Computed values

| crystal | space group | case | functional | remark | result |
|---|---|---|---|---|---|
| Hf2ZrIr6Pt3 | C2/m, No. 12 | - | DFT-r2SCAN | - | electronic density of states near the Fermi level (within about 0.4 eV) 0.472 states/eV per atom |
| Co3Ni3Ge2Si4 | Pm, No. 6 | pressurized to 4 GPa | DFT-PBEsol | doubtful: the average over energy may be far from the value at the Fermi level itself, and can even change the other way | electronic density of states near the Fermi level (within about 0.4 eV) 0.530 states/eV per atom |
| InS | Fm-3m, No. 225 | - | DFT-r2SCAN | - | electronic density of states near the Fermi level (within about 0.4 eV) 0.418 states/eV per atom |
| WAl4 | Cm, No. 8 | Zr dopant on a W site (11-fold site), 1/9 substitution | optB88-vdW | - | electronic density of states near the Fermi level (within about 0.4 eV) 0.310 states/eV per atom |
| Ti3Nb13 | Amm2, No. 38 | Hf dopant on a Ti site (next to 12 Nb and 2 Ti), 1/6 substitution | SOGGA | - | electronic density of states near the Fermi level (within about 0.4 eV) 1.475 states/eV per atom |
| Mg3Hf2TiPd6 | Cmmm, No. 65 | - | DFT-PBEsol | - | electronic density of states near the Fermi level (within about 0.4 eV) 0.750 states/eV per atom; highest zone-center phonon frequency of the computed cell 262.3 cm⁻¹ |
| Cu4AlInS6 | Cm, No. 8 | under uniaxial strain of +2% in the [001] direction, other dimensions fixed | r2SCAN+SOC | - | electronic density of states near the Fermi level (within about 0.4 eV) 0.542 states/eV per atom |
| Ir4Mg2CdSi | Fmm2 | - | DFT (LDA) | - | electronic density of states near the Fermi level (within about 0.4 eV) 0.447 states/eV per atom |
| HfMoCN | P-6, No. 174 | - | DFT-PBEsol | - | electronic density of states near the Fermi level (within about 0.4 eV) 0.448 states/eV per atom; Hill shear modulus 113.3 GPa; VRH-averaged elastic modulus E 297.0 GPa; elastic constant C11 385.3 GPa; elastic constant C12 213.8 GPa; elastic constant C13 152.4 GPa |
| YZr5In6 | Immm, No. 71 | - | DFT (LDA) | - | electronic density of states near the Fermi level (within about 0.4 eV) 0.752 states/eV per atom |
| Ti8Co3Cu5 | P4mm, No. 99 | - | DFT (LDA) | - | electronic density of states near the Fermi level (within about 0.4 eV) 1.058 states/eV per atom; spin polarization ratio near the Fermi energy -3.39 %; maximum local spin moment 0.358 μ_B |
| NbWO4 | Pm, No. 6 | - | HISS | - | electronic density of states near the Fermi level (within about 0.4 eV) 0.242 states/eV per atom |
| V3Cr4 | R-3 | - | SG4 | - | electronic density of states near the Fermi level (within about 0.4 eV) 0.896 states/eV per atom |
| PtPdTe3S | - | Ni dopant on a Pt site in a sheet, 1/4 substitution | DFT-r2SCAN | - | electronic density of states near the Fermi level (within about 0.4 eV) 0.409 states/eV per atom |
| Ba3FeBi2O9 | P-3m1 | neutral O interstitial, 30-atom cell | DFT-PBEsol | - | electronic density of states near the Fermi level (within about 0.4 eV) 0.218 states/eV per atom; spin polarization ratio near the Fermi energy -47.98 %; net spin magnetic moment per cell 6.03 μ_B; maximum local spin moment 2.472 μ_B |
| Ca8Pt5Au | I-4, No. 82 | Sr dopant on a Ca site (3-fold site), 1/16 substitution | DFT-HSE06 | - | electronic density of states near the Fermi level (within about 0.4 eV) 0.342 states/eV per atom |